{"formula": "Ni2Se", "sg": "Cmcm, #63", "xc": "PBEsol+DMFT", "max. long-lived d moment (PM state) [μ_B]": 0.170, "instantaneous d-shell moment (maximum over sites) [μ_B]": 1.039, "quasiparticle mass enhancement 1/Z": 1.575}
{"formula": "HfNbV2C4", "sg": "Pmm2, #25", "case": "cell parameters taken from HfNbTi2C4", "xc": "HSE06", "theoretical band gap Eg [eV]": 0.00}